DFT results

CaIrIn2Ga2 (space group Pmma) was studied in DFT-r2SCAN, where its E above hull equals 3 meV/atom, its cohesive energy per atom equals 3.83 eV per atom, its density of states at the Fermi energy equals 0.20 per eV per atom, its γ_bare equals 2.82 mJ/(mol K²), its theoretical density equals 8.07 g/cm^3 and its formation energy E_f calculated with spin–orbit coupling (SOC) equals -0.543 eV per atom.
Zr5Nb (space group Cmmm) was studied in DFT-r2SCAN, where its E above hull equals 103 meV/atom, its cohesive energy per atom equals 5.71 eV per atom, its density of states at the Fermi energy equals 1.53 per eV per atom, its γ_bare equals 21.66 mJ/(mol K²) and its theoretical density equals 6.80 g/cm^3.
Sc8Te (space group P-62m) was studied in DFT-r2SCAN, where its heat capacity at constant pressure (T = 300 K) equals 221.4 J/(mol K), its mass-specific heat capacity at room temperature equals 0.454 kJ/(kg K) and its electronic heat capacity equals 6.3 J/(mol K).
Within PBEsol+DMFT at 600 K with a fixed double counting, GdCo2Ni2B (space group Cmm2) is found to have a percentage of magnetic-ion-derived states at the poorer edge of the DMFT gap Eg, reported as 0 if Eg is zero or set by a wide band of 0.00 % and an electronic heat capacity coefficient by DMFT of 25.86 mJ/(mol K²).
Ti3PO (space group Cmcm) was studied in DFT-r2SCAN, where its E above hull equals 0.0 meV/atom, its cohesive energy per atom equals 5.89 eV per atom, its density of states at the Fermi energy equals 0.53 per eV per atom, its γ_bare equals 6.25 mJ/(mol K²) and its theoretical density equals 5.03 g/cm^3.
Within DFT-r2SCAN, V4GeAsN2 (space group P-6m2) is found to have an E above hull of 103 meV/atom, a cohesive energy per atom of 5.21 eV per atom, a density of states at the Fermi energy of 0.60 per eV per atom, a γ_bare of 11.36 mJ/(mol K²) and a theoretical density of 6.62 g/cm^3.
Within PBEsol+DMFT, Zr2NbB6 (space group R-3m) (on the lattice of NbW2B6) is found to have an electronic specific-heat coefficient γ of 3.933 mJ/(mol K²).
Within DFT-r2SCAN, Mg3RuPd2In3 (space group P-62m) is found to have an E above hull of 64 meV/atom, a cohesive energy per atom of 3.36 eV per atom, a density of states at the Fermi energy of 0.35 per eV per atom, a γ_bare of 7.47 mJ/(mol K²) and a theoretical density of 7.29 g/cm^3.